Simulation summary

Compound & Space group & Case & Theory & Result \\
\hline
Ir2GaAl & Fm-3m & - & r2SCAN meta-GGA & unscreened plasma energy of free electrons 4.56 eV; lowest plasmon 20.04 eV; sunlight absorbed by an opaque piece 49 %; daylight through a 10 nm film 31 %; mean interband ε2 from 800 to 2500 nm 23 \\
Au12In3Bi & Amm2 & neutral Au vacancy (site 4 of 7), 32-atom cell & DFT (PBEsol) & density of states within about 0.4 eV of the Fermi level 0.299 states/eV per atom \\